Computed values

According to r2SCAN, SrNiCuSi (R3m, No. 160) has a volume of the unit cell (hexagonal axes, Z = 3) of 227.1 Å³.
According to vdW-DF-cx, W₃SnS₇Se (P3m1, No. 156) has a volume of the unit cell of 229.1 Å³ and a number of formula units Z of 1.
At the r2SCAN level, HfMoO₄ (Cmmm, No. 65) shows a volume of the unit cell (Z = 2) of 144.4 Å³.
According to SevenNet-l3i5 (machine-learned potential), RuCuAl₄ (P4/mmm, No. 123) has a volume of the unit cell of 100.5 Å³, a number of formula units Z of 1 and a volume per atom of 16.75 Å³.
According to SevenNet-l3i5 (machine-learned potential), CoFe₇N₂ (P4/mmm, No. 123) has a volume of the unit cell (10 atoms) of 101.6 Å³.
According to r²SCAN+rVV10, KCu₃Te₂ (C2/m, No. 12) has a volume of the unit cell of 546.0 Å³, a number of atoms in the cell of 24 and a volume per atom of 22.75 Å³.
According to MACE-MPA-0 (machine-learned potential), Lu₂Si₂S₇ (C2/m, No. 12) has a volume of the unit cell (22 atoms) of 526.7 Å³.
At the PBE+D3(BJ) level, BiSb₃Te₆ (R3m, No. 160) shows a volume of the unit cell (hexagonal axes) of 959.9 Å³ and a number of atoms in the cell of 30.